Cs2IrCl6 (Fm-3m), (111) surface, ending in Cs over 3 Cl, from the bulk band edges
functional: HSE06
surface ionization energy: 6.7 eV

copper tantalum oxide Cu2Ta4O11 (C2/c), (10-1) facet
functional: r2SCAN+U
surface ionization energy: 5.8 eV

enargite-type copper selenophosphate (110), CuSe-terminated, with CuSe and Cu beneath, from the bulk band edges
functional: r²SCAN
surface ionization energy: 4.7 eV

sodium nickel dioxide (010) (P21/c), 9.0 Å thick layer
functional: HSE06
surface ionization energy: 5.0 eV

SrAl4O7 (C2/c), (001) surface, ending in O over O and O, from the bulk band edges
functional: HSE06
surface ionization energy: 7.2 eV

GeSe2 (Fdd2), (100) surface, ending in half a plane of Ge over Se, from the bulk band edges
functional: HSE06
surface ionization energy: 6.6 eV

cesium magnesium iodide Cs2MgI4 (I4/mmm), (100) facet, 11.6 Å thick layer
functional: TASK
surface ionization energy: 5.4 eV

C20H28CoNa2O26 (111) (P-1), HO3-terminated, with CH5O beneath, from the bulk band edges
functional: r2SCAN+U+rVV10
surface ionization energy: 6.1 eV

yttrium copper oxide Y3CuO6 (P-1), (1-10) facet, O-terminated, with O and O beneath, from the bulk band edges
functional: r²SCAN
surface ionization energy: 6.3 eV

CoGeTe (Pbca), (001) surface, ending in Te over Co, from the bulk band edges
functional: HSE06
surface ionization energy: 5.1 eV

gallium monoselenide, free-standing 2D crystal
functional: BLYP
ionization energy: 5.6 eV

NaH2I (P21/m), free-standing 2D crystal, 3-layer-thick film
functional: LDA
surface ionization energy: 6.1 eV

ThOI2 (R3m), free-standing 2D crystal, 2-layer-thick film
functional: r2SCAN+D3(BJ)
surface ionization energy: 6.1 eV

zinc gold fluoride ZnAu2F8 (P21/c), (010) facet, F-terminated, with AuF2 (out of AuF3), F (out of AuF3) and Zn beneath, from the bulk band edges
functional: r²SCAN
surface ionization energy: 8.8 eV

Mg2CdO3 (P-3m1), (10-12) surface, ending in Mg2CdO3 over Mg2CdO3, from the bulk band edges
functional: HSE06
surface ionization energy: 5.8 eV

InSnTe (R-3m), (0001) surface
functional: r²SCAN
surface ionization energy: 5.0 eV

gallium aluminum nitride GaAl2N3 (Cm), (111) facet, Al3N3-terminated, with Ga2AlN3 beneath, from the bulk band edges
functional: HSE06
surface ionization energy: 6.6 eV

C14H28Cu2O20 (011) (P-1), terminated by H (out of H3O2), with a half layer of O, 2 H (out of H4O), H, H2O (out of H4O), a half layer of O, CuO, O, H, H2O2 (out of H3O2) and H beneath, from the bulk band edges
functional: HSE06
surface ionization energy: 6.4 eV

stannite Ag2CdGeSe4 (I-42m), (001) surface
functional: r²SCAN
surface ionization energy: 5.2 eV

AuIn5Te8 (C2), (100) surface, ending in 2 Te (out of InTe2) over In (out of InTe2) and Te, from the bulk band edges
functional: HSE06
surface ionization energy: 5.3 eV

SnGe4Si3 (100) (P-43m)
functional: r²SCAN
surface ionization energy: 4.9 eV

La2OSe2 (001) (Pnma), Se-terminated, with La, La, O, Se and Se beneath, from the bulk band edges
functional: HSE06
surface ionization energy: 6.3 eV

magnesium mercury cadmium sulfide MgHg2CdS4 (I-42m), (102) facet, MgHg2CdS4-terminated, with MgHg2CdS4 beneath, from the bulk band edges
functional: r2SCAN+rVV10
surface ionization energy: 6.1 eV

yttrium iridium oxide Y6IrO12 (R-3), (11-20) facet, Y-terminated, with O beneath, from the bulk band edges
functional: HSE06
surface ionization energy: 5.0 eV